Calculated properties

We ran DFT-r2SCAN on Pd2TiIn in P4/mmm, #123 and found that its mean Bader effective charge Q_B of Pd is -0.97 e, its mean Bader effective charge Q_B of Ti is 1.54 e and its mean Bader effective charge Q_B of In is 0.39 e. When LuScCoSi2 in C2/m, #12 is calculated with DFT-r2SCAN, the mean Bader effective charge Q_B of Lu is 1.46 e, the mean Bader effective charge Q_B of Sc is 1.54 e, the mean Bader effective charge Q_B of Co is -0.78 e and the mean Bader effective charge Q_B of Si is -1.11 e. We ran r²SCAN+rVV10 on Hf2AsSe2 in R-3m and found that its mean Bader effective charge Q_B of Hf is 1.89 e, its mean Bader effective charge Q_B of As is -1.74 e and its mean Bader effective charge Q_B of Se is -1.02 e. When Lu2CBr2 in R-3m, #166 is calculated with r²SCAN+rVV10, the mean Bader effective charge Q_B of Lu is 1.85 e, the mean Bader effective charge Q_B of C is -2.29 e and the mean Bader effective charge Q_B of Br is -0.71 e. When cubic Rb2KGaF6 is calculated with DFT-r2SCAN, the mean Bader effective charge Q_B of Rb is 0.92 e, the mean Bader effective charge Q_B of K is 0.88 e, the mean Bader effective charge Q_B of Ga is 2.18 e and the mean Bader effective charge Q_B of F is -0.82 e. When Sr3PoSe2 in P-3m1, #164 is calculated with r²SCAN+rVV10, the mean Bader effective charge Q_B of Sr is 1.49 e, the mean Bader effective charge Q_B of Po is -1.42 e and the mean Bader effective charge Q_B of Se is -1.52 e. We ran DFT-r2SCAN on Hf2RhSi2 in P4/mbm, #127 and found that its mean Bader effective charge Q_B of Hf is 1.49 e, its mean Bader effective charge Q_B of Rh is -1.38 e and its mean Bader effective charge Q_B of Si is -0.80 e. When Y2Ag5Zn5 in Pmmm, #47 is calculated with DFT-r2SCAN, the mean Bader effective charge Q_B of Y is 1.72 e, the mean Bader effective charge Q_B of Ag is -0.61 e and the mean Bader effective charge Q_B of Zn is -0.08 e. When NbRh2Pt6 in C2/m, #12 is calculated with DFT-r2SCAN, the mean Bader effective charge Q_B of Nb is 1.67 e, the mean Bader effective charge Q_B of Rh is -0.01 e and the mean Bader effective charge Q_B of Pt is -0.28 e. We ran r²SCAN+U+rVV10 on MoN2F5 in Immm, #71 and found that its mean Bader effective charge Q_B of Mo is 3.00 e, its mean Bader effective charge Q_B of N is 0.01 e and its mean Bader effective charge Q_B of F is -0.60 e. When Ca2AgGa4Al3 in P-4m2 is calculated with DFT-r2SCAN, the mean Bader effective charge Q_B of Ca is 1.39 e, the mean Bader effective charge Q_B of Ag is -0.64 e, the mean Bader effective charge Q_B of Ga is -1.31 e and the mean Bader effective charge Q_B of Al is 1.03 e. When Co3PtTe8 in C2/m, #12 is calculated with r²SCAN+rVV10, the mean Bader effective charge Q_B of Co is 0.11 e, the mean Bader effective charge Q_B of Pt is -0.49 e and the mean Bader effective charge Q_B of Te is 0.02 e. When KMo6S8 in R-3 is calculated with DFT-r2SCAN, the mean Bader effective charge Q_B of K is 0.83 e, the mean Bader effective charge Q_B of Mo is 1.06 e and the mean Bader effective charge Q_B of S is -0.90 e. We ran DFT-r2SCAN on La2W2C3 in P21/c and found that its mean Bader effective charge Q_B of La is 1.42 e, its mean Bader effective charge Q_B of W is 1.11 e and its mean Bader effective charge Q_B of C is -1.69 e. We ran DFT-r2SCAN on FeCu2Al3 in Cmmm and found that its mean Bader effective charge Q_B of Fe is -2.09 e, its mean Bader effective charge Q_B of Cu is -1.36 e and its mean Bader effective charge Q_B of Al is 1.60 e. When Rb6AuI2Cl3 in C2/m, #12 is calculated with r²SCAN+rVV10, the mean Bader effective charge Q_B of Rb is 0.83 e, the mean Bader effective charge Q_B of Au is -0.80 e, the mean Bader effective charge Q_B of I is -0.80 e and the mean Bader effective charge Q_B of Cl is -0.86 e. We ran DFT-r2SCAN on Sr3MgAl in Cmcm, #63 and found that its mean Bader effective charge Q_B of Sr is 1.08 e, its mean Bader effective charge Q_B of Mg is -1.11 e and its mean Bader effective charge Q_B of Al is -2.13 e. When Sr2IrPt3Sn4 in P-4m2 is calculated with DFT-r2SCAN, the mean Bader effective charge Q_B of Sr is 1.44 e, the mean Bader effective charge Q_B of Ir is -1.01 e, the mean Bader effective charge Q_B of Pt is -1.32 e and the mean Bader effective charge Q_B of Sn is 0.52 e. We ran DFT-r2SCAN on Ti2VAu in Ama2 and found that its mean Bader effective charge Q_B of Ti is 1.00 e, its mean Bader effective charge Q_B of V is 0.32 e and its mean Bader effective charge Q_B of Au is -2.31 e. We ran DFT-r2SCAN on NiMnTe6 in R-3, #148 and found that its mean Bader effective charge Q_B of Ni is 0.09 e, its mean Bader effective charge Q_B of Mn is 0.81 e and its mean Bader effective charge Q_B of Te is -0.15 e. When LaYAu4 in C2/m, #12 is calculated with DFT-r2SCAN, the mean Bader effective charge Q_B of La is 1.65 e, the mean Bader effective charge Q_B of Y is 1.82 e and the mean Bader effective charge Q_B of Au is -0.87 e. When Nb2Zn in P42/mnm, #136 is calculated with DFT-r2SCAN, the mean Bader effective charge Q_B of Nb is 0.33 e and the mean Bader effective charge Q_B of Zn is -0.67 e. We ran DFT-r2SCAN on Sc4Ni2RhAu in R-3m and found that its mean Bader effective charge Q_B of Sc is 1.56 e, its mean Bader effective charge Q_B of Ni is -1.22 e, its mean Bader effective charge Q_B of Rh is -1.93 e and its mean Bader effective charge Q_B of Au is -1.86 e. When FeAl3Si2 in I4cm is calculated with DFT-r2SCAN, the mean Bader effective charge Q_B of Fe is -2.88 e, the mean Bader effective charge Q_B of Al is 1.57 e and the mean Bader effective charge Q_B of Si is -0.92 e.